Calculated properties

HSE06 predicts that AuSnPSe3 (P-1) has a calculated energy band gap of an isolated layer of 1.59 eV.
HSE06 predicts that TaS2Br2 (P-1, no. 2) has a calculated energy band gap of an isolated layer of 2.61 eV.
r2SCAN+U+rVV10 gives MoO2 (molybdenum(IV) oxide) (R3m, no. 160) a calculated energy band gap of an isolated layer of 0.89 eV and a calculated minimum direct band gap of the monolayer of 2.10 eV.
HSE06 predicts that GdHBrF (R-3m) has a calculated energy band gap of an isolated layer of 5.75 eV.
HSE06 gives C30H28Co2N6O10 (P-1, no. 2) a calculated energy band gap of an isolated layer of 4.00 eV.
r2SCAN+rVV10 gives LiBiOS (Pca21) a calculated energy band gap of an isolated layer of 1.82 eV and a calculated energy gap of an isolated layer including spin–orbit effects of 1.38 eV.
r2SCAN+rVV10 gives SnYbBr4 (P2/m, no. 10) a calculated energy band gap of an isolated layer of 0.36 eV and a calculated energy gap of an isolated layer including spin–orbit effects of 0.10 eV.
r2SCAN+rVV10 gives HgCa3Br8 (R-3m, no. 166) a calculated energy band gap of an isolated layer of 2.59 eV, a calculated minimum direct band gap of the monolayer of 2.65 eV and a calculated energy gap of an isolated layer including spin–orbit effects of 2.55 eV.
HSE06 predicts that BiLaOSe2 (P4/nmm, no. 129) has a calculated energy band gap of an isolated layer of 1.09 eV.
r2SCAN+rVV10 predicts that TiSe2 (P-3m1) has a calculated energy band gap of an isolated layer of 0.00 eV.
HSE06 gives Ge3As2P (C2/m, no. 12) a calculated energy band gap of an isolated layer of 2.16 eV.
HSE06 gives CdTc2O8 (P-3m1) a calculated energy band gap of an isolated layer of 5.12 eV.